Within DFT (r2SCAN), Yb2RuH6 in Fm-3m is found to have a field gradient Vzz (Yb) of 0.00 ×10²¹ V/m², a field gradient Vzz (Ru) of 0.00 ×10²¹ V/m², a field gradient Vzz (H) of 0.77 ×10²¹ V/m², a field gradient's asymmetry (H) of 0.00, a quadrupole coupling size (H) of 0.053 MHz and a highest NQR line (H) of 0.040 MHz.
Within DFT (r2SCAN), double perovskite GdO6RuSr2 is found to have an energy of formation of -2.68 eV per atom.
The 193Ir Mössbauer spectrum of FeRuIr4 in Cmc21 was studied in DFT (r2SCAN), where its mean isomer shift against Ir metal equals 0.34 mm/s.
tetragonal FeNO in I4/mmm (T = 300 K) was studied in DFT (r2SCAN), where its lattice thermal conductivity (a) equals 10 W/(m K), its lattice thermal conductivity (b) equals 10 W/(m K) and its lattice thermal conductivity (c) equals 6.0 W/(m K).
tetragonal ordered InAs0.5P0.5 in P-4m2 was studied in r2SCAN+rVV10, where its theoretical band gap equals 0.57 eV.
Within r2SCAN+rVV10, monoclinic Ba2Bi4Ca3 in P2_1/c is found to have a bulk modulus of 33 GPa.
Within DFT (r2SCAN), orthorhombic Ni2Pt3Ru in Cmmm is found to have an electrons per atom (filled shells, Ni 3d) of 8.7, a band centre from the Fermi level (filled shells, Ni 3d) of -1.99 eV, an electrons per atom (filled shells, Ru 4d) of 7.2, a band centre from the Fermi level (filled shells, Ru 4d) of -3.11 eV, an electrons per atom (filled shells, Pt 5d) of 8.9 and a band centre from the Fermi level (filled shells, Pt 5d) of -3.94 eV.
Within DFT-PBEsol, a neutral Li interstitial in Cs2PaF7 in C2/c (40-atom cell) is found to have a net spin moment of the cell of 1 μB and a largest spin moment on one atom of 0.291 μB.
Within DFT (r2SCAN), RhAsP in P21/c is found to have a mean phonon frequency (Rh) of 210 cm-1, a mean phonon frequency (As) of 204 cm-1 and a mean phonon frequency (P) of 346 cm-1.
Within DFT-PBEsol, MgScAl6 in P4/mmm is found to have an elastic constant C33 of 147.4 GPa, an elastic constant C44 of 55.18 GPa, a Poisson's ratio (Hill average) of 0.232, a longitudinal speed of sound in a polycrystal of 7.346 km/s, a transverse speed of sound in a polycrystal of 4.339 km/s and an elastic Debye temperature of 554.5 K.
the (010) orthorhombic Al3Pd5 surface in Pbam was studied in DFT (r2SCAN), where its surface energy equals 1.76 J/m².
Within hybrid DFT (HSE06), manganese on the tin site (MnSn) in orthorhombic AsPSnZn in I2_12_12_1 is found to have a transition level above valence band (-1/-2) of 0.65 eV and a transition level below conduction band (-1/-2) of 0.49 eV.
Sr2Si2O5(OH)2·H2O in Fdd2 was studied in DFT (r2SCAN), where its nearest neighbours (H–O) equals 0.99 Å, its nearest neighbours (Si–O) equals 1.60 Å and its nearest neighbours (Sr–O) equals 2.46 Å.
trigonal InSiTe3 in P-31m was studied in r2SCAN+rVV10, where its electrons per atom (filled shells, Te 5p) equals 4.2 and its band centre from the valence band top (filled shells, Te 5p) equals -2.29 eV.
Y2GaP3 in Pmn21 was studied in r2SCAN+rVV10, where its volume equals 22.1 Å³ per atom.
Within PET-OMAD-S (machine-learned potential), rhombohedral Ba2FN in R-3m is found to have a volume of 22.5 Å³ per atom.
A titanium antisite on the zirconium site (TiZr) in tetragonal ordered Zr0.75Ti0.25O2 in I-42m (4d position, fractional coordinates 0, 0.5, 0.25) was studied in r2SCAN with HSE06 band edges (remark: further charges may be stable), where its emission width at 300 K (hole capture at charge -1) equals 0.64 eV.
Within DFT (r2SCAN), tetragonal Fe2GdGeP in I4mm is found to have a mean Bader charge (Gd) of 1.55 e, a mean Bader charge (Fe) of 0.19 e, a mean Bader charge (Ge) of -0.77 e and a mean Bader charge (P) of -1.17 e.
Within DFT (r2SCAN), trigonal AlFe8Ta2Ti in P3m1 is found to have a shear modulus of 94.0 GPa, a Young's modulus of 237 GPa, a Poisson ratio of 0.26, a density of 9.32 g/cm³, a hydrostatic bulk modulus of 163 GPa and a universal anisotropy index of 0.16.
Within DFT (r2SCAN), LaY2Ni4Ga2 in C2/m is found to have a states at the Fermi level per eV per atom of its element (La 5d) of 0.85, a states at the Fermi level per eV per atom of its element (La 4f) of 0.076, a states at the Fermi level per eV per atom of its element (Y 4d) of 0.71, a states at the Fermi level per eV per atom of its element (Ni 3d) of 0.51, a states at the Fermi level per eV per atom of its element (Ga 4s) of 0.028 and a states at the Fermi level per eV per atom of its element (Ga 4p) of 0.49.
Dy2AuBi4 in P-4m2 was studied in r2SCAN+rVV10, where its volume equals 28.1 Å³ per atom.
Within PET-OMAD-S (machine-learned potential), trigonal BeHg4S5 in P3m1 is found to have an energy of formation of -0.28 eV per atom.
monoclinic O6PuSr2Y in P2_1/c was studied in DFT (r2SCAN), where its net moment equals 0.00 μB per atom.
tetragonal CaRhSi3 in I4mm was studied in DFT (r2SCAN), where its plasma frequency equals 4.38 eV, its rms Fermi velocity equals 5.87 ×10⁵ m/s, its resistivity times mean free path equals 15.9 ×10⁻¹⁶ Ω m², its lowest plasma frequency equals 4.19 eV, its highest plasma frequency equals 4.75 eV and its resistivity times mean free path along best axis equals 14.1 ×10⁻¹⁶ Ω m².
Within DFT (r2SCAN), orthorhombic Ba2Bi2O7 in Imma (T = 300 K) is found to have a lattice thermal conductivity within one 100 nm grain (a) of 2.1 W/(m K), a lattice thermal conductivity within one 100 nm grain (b) of 2.2 W/(m K) and a lattice thermal conductivity within one 100 nm grain (c) of 1.7 W/(m K).
Within r2SCAN+rVV10 with HSE06 band edges, europium on the magnesium site (EuMg) in rhombohedral Ga2MgS2Se2 in R-3m (optimal growth conditions for forming the defect) is found to have a formation energy with Fermi level in mid gap of 0.70 eV.
F-43m AlAs(110) on Cmc21 Ag2GeS3(100) was studied in r2SCAN+rVV10 with HSE06 band edges, where its valence offset (film less substrate) equals 0.58 eV and its conduction offset (film less substrate) equals 0.94 eV.
Ia-3 Y2O3(110) on Pnma GdGaO3(100) was studied in r2SCAN+rVV10 with HSE06 band edges (remark: 4f levels left out), where its valence offset (film less substrate) equals 0.57 eV and its conduction offset (film less substrate) equals 0.42 eV.
V6GaSb in Amm2 was studied in DFT (r2SCAN), where its net spin moment (with spin-orbit coupling) equals 0.88 μB per formula unit.
Within DFT (r2SCAN), Y2PdO4 in Pbca (at 600 K) is found to have a frequency below which heat is carried (50%) of 82 cm-1 and a frequency below which heat is carried (90%) of 353 cm-1.
Within HSE06 with spin–orbit coupling, the interface of GaAsSb (31.25% Sb) with Al0.6875Ga0.3125As0.625Sb0.375 grown on InP(001) is found to have an electron barrier from the first layer into the second of 0.591 eV, a hole barrier from the first layer into the second of 0.304 eV, a theoretical first layer's gap of 0.628 eV and a theoretical second layer's gap of 1.522 eV.
Within DFT (r2SCAN), monoclinic Ni2Sc3Y2 in C2/m is found to have an elastic constant (C44) of 27.0 GPa, an elastic constant (C55) of 23.6 GPa, an elastic constant (C66) of 29.7 GPa, an elastic constant (C15) of -1.3 GPa, an elastic constant (C25) of 2.4 GPa and an elastic constant (C35) of -7.3 GPa.